Simulation summary

With PBEsol, we obtain for the point defect Li_Mg (12-fold site) in Mg2Rh (space group P-62m) (site fraction 1/18) a substitution energy of 0.39 eV.

Calculations on Sc2GaSi (space group Amm2) with r2SCAN yield a permittivity at 633 nm (ε1) of 6.8 and a permittivity at 633 nm (ε2) of 13.

With r2SCAN, we obtain for YSc3Ga2 (space group Immm) a nearest neighbours (Ga–Ga) of 2.58 Å, a nearest neighbours (Sc–Ga) of 2.73 Å and a nearest neighbours (Y–Ga) of 3.09 Å.

With r²SCAN with HSE06 band edges, we obtain for the point defect Si_Ga in SrGa2Si2O8 (space group P21/c) (crystallographic site 4e, x/a = 0.07, y/b = 0.69, z/c = 0.05) (remark: further charges may be stable) a unpaired electrons (charge +1) of 0.00 and a unpaired electrons (charge 0) of 1.

With r2SCAN, we obtain for an isolated Sn solute atom in NbNiP (space group Pnma) (remark: it replaces P) a heat of solution at saturation of 1.61 eV and a change of volume of 11.4 Å³ per solute atom.

Calculations on Ti4SnC2 (space group R-3m) with r2SCAN yield a mean Bader charge (Ti) of 1.27 e, a mean Bader charge (Sn) of -0.86 e and a mean Bader charge (C) of -2.12 e.

Calculations on Sr2Ni3RhGe4 (space group P-4m2) with r2SCAN yield a field gradient Vzz (Sr) of 0.61 ×10²¹ V/m², a field gradient's asymmetry (Sr) of 0.77, a quadrupole coupling size (Sr) of 4.49 MHz, a highest NQR line (Sr) of 0.710 MHz, a field gradient Vzz (Rh) of -0.94 ×10²¹ V/m² and a field gradient's asymmetry (Rh) of 0.00.

Calculations on Zr6ZnN (space group P-1) with r2SCAN yield an elastic constant (C11) of 195 GPa, an elastic constant (C12) of 68.0 GPa, an elastic constant (C13) of 59.9 GPa, an elastic constant (C22) of 188 GPa, an elastic constant (C23) of 64.9 GPa and an elastic constant (C33) of 206 GPa.

With r²SCAN with HSE06 band edges, we obtain for the point defect N_Ge in Ca4GeN4 (space group P21/c) a unpaired electrons (charge +1) of 0.00, a unpaired electrons (charge -1) of 0.00 and a unpaired electrons (charge -2) of 1.

With LDA, we obtain for ordered CaSe0.8Te0.2 (space group I4/m) (remark: doubtful) a mean electron mass of 0.35 m_e.

With r2SCAN, we obtain for Ca3ZnGe5O14 (space group P321) a highest mode slope of 4.1 cm-1/GPa, a highest mode Gruneisen parameter of 0.50, a least Gruneisen parameter of modes from 50 cm-1 of -5.0 and a bulk modulus of 102 GPa.

Calculations on GaGeAsS (space group P3m1) with r2SCAN (remark: signs depend on the cell's orientation) yield a second-harmonic coefficient (d22) of 14.0 pm/V, a second-harmonic coefficient (d31) of 11.1 pm/V and a second-harmonic coefficient (d33) of 9.53 pm/V.

Calculations on UB2C (space group Pmma) with r2SCAN (remark: metallic, and in good metals electrons carry most of the heat) yield a bulk over shear modulus of 1.19, a longitudinal sound speed of 6.16 km/s, a transverse sound speed of 3.88 km/s, a mean sound speed of 4.27 km/s, a Debye temperature of 570 K and a minimum lattice thermal conductivity of 1.6 W/(m K).

Calculations on CsErP2O7 (space group P21/c) (T = 300 K) with r2SCAN yield a lattice thermal conductivity in 100 nm grains of 0.76 W/(m K) and an isochoric heat capacity of 1.70 MJ/(m³ K).

With r²SCAN with HSE06 band edges, we obtain for a film of V3Pt on GaN(000-1) (remark: this method failed its lab check) an electron barrier of 1.04 eV and a hole barrier of 2.11 eV.

Calculations on LiCd2GaS4 (space group I-42m) with r2SCAN yield a shear modulus of 19.8 GPa, a Young's modulus of 52.7 GPa, a Poisson ratio of 0.33, a density of 3.93 g/cm³, a hydrostatic bulk modulus of 52.1 GPa and a universal anisotropy index of 1.1.